Calculated properties

When IrOs8B (P-6m2) is calculated with PBE, the unit-cell volume (10 atoms) is 135.4 Å³.

When Al2RuCo (Fm-3m) is calculated with PBE, the unit-cell volume is 202.2 Å³ and the number of atoms in the cell is 16.

We ran PET-OMat-S (machine-learned potential) on HgCN2 (C2/m) and found that its unit-cell volume (8 atoms) is 118.3 Å³ and its volume per atom is 14.79 Å³.

We ran r2SCAN on CuLa3Ge2 (Pnma) and found that its unit-cell volume (Z = 4) is 644.6 Å³.

When CrSb2O6 (C2/c) is calculated with r2SCAN+U, the unit-cell volume (Z = 8) is 825.1 Å³.

When CoFe15 (Pm-3m) is calculated with PET-OMat-S (machine-learned potential), the unit-cell volume (Z = 1) is 183.2 Å³.

We ran r2SCAN on In3PdSc4 (P4/mmm) and found that its unit-cell volume (Z = 1) is 170.4 Å³.

When ZrTiBa2O6 (P4/mmm) is calculated with PBE, the unit-cell volume is 142.5 Å³ and the number of atoms in the cell is 10.

We ran r2SCAN+rVV10 on gold(I) iodide (P42/ncm) and found that its unit-cell volume (Z = 4) is 258.0 Å³.

When Pd2La6N (P21/c) is calculated with r2SCAN, the unit-cell volume is 516.8 Å³ and the number of formula units Z is 2.

When InPS2 (R-3m) is calculated with MACE-MPA-0 (machine-learned potential), the unit-cell volume (hexagonal axes) is 279.7 Å³ and the number of atoms in the cell is 12.

We ran r2SCAN on RuCoW (Ima2) and found that its unit-cell volume (12 atoms) is 159.0 Å³.

When Pd5S (C2/m) is calculated with PBEsol, the unit-cell volume is 173.1 Å³, the number of atoms in the cell is 12 and the volume per atom is 14.42 Å³.

We ran rVV10 on 1T-chromium disulfide and found that its unit-cell volume (Z = 1) is 53.09 Å³.

When RhW4 (I4/m) is calculated with PET-OMAD-S (machine-learned potential), the unit-cell volume (10 atoms) is 153.6 Å³.

When GaIrFe14 (Cmmm) is calculated with r2SCAN, the unit-cell volume (Z = 2) is 387.8 Å³.